Calculated properties

compound	theory	remark	hole barrier from the bottom layer into the top layer [eV]
bilayer with antimonene on top of PtTeSe	r²SCAN+rVV10 with HSE06 band edges	this method failed a lab check: barrier for holes	-0.448
bilayer with WS2 on top of GaSe	r²SCAN+rVV10 with HSE06 band edges	this method failed a lab check: barrier for holes	-0.504
bilayer with CaFI on top of PtSSe	r²SCAN+rVV10 with HSE06 band edges	this method failed a lab check: barrier for holes	1.06
InSe on BiITe	r²SCAN+rVV10 with HSE06 band edges	this method failed a lab check: barrier for holes	0.660
bilayer with BiOI on top of PtSe2	r²SCAN+rVV10 with HSE06 band edges	this method failed a lab check: barrier for holes	0.981
bilayer with BiClTe on top of MoS2	r²SCAN+rVV10 with HSE06 band edges	this method failed a lab check: barrier for holes	-0.245
bilayer with ZrSeS on top of MoTe2	r²SCAN+rVV10 with HSE06 band edges	this method failed a lab check: barrier for holes	1.024
bilayer with CdPSe3 on top of PtTeSe	r²SCAN+rVV10 with HSE06 band edges	this method failed a lab check: barrier for holes	0.637
bilayer with CaI2 on top of GeS	r²SCAN+rVV10 with HSE06 band edges	this method failed a lab check: barrier for holes	1.64
bilayer with PdS2 on top of HfSe2	r²SCAN+rVV10 with HSE06 band edges	this method failed a lab check: barrier for holes	0.341
bilayer with LaOI on top of ZrSe3	r²SCAN+rVV10 with HSE06 band edges	this method failed a lab check: barrier for holes	1.20
bilayer with Mo0.75W0.25Te2 on top of GaS	r²SCAN+rVV10 with HSE06 band edges	this method failed a lab check: barrier for holes	-1.84
PtTeS on PtSeTe	r²SCAN+rVV10 with HSE06 band edges	unreliable, as it has next to no gap; this method failed a lab check: barrier for holes	1.185
bilayer with PtSSe on top of WSi2N4	r²SCAN+rVV10 with HSE06 band edges	this method failed a lab check: barrier for holes	0.284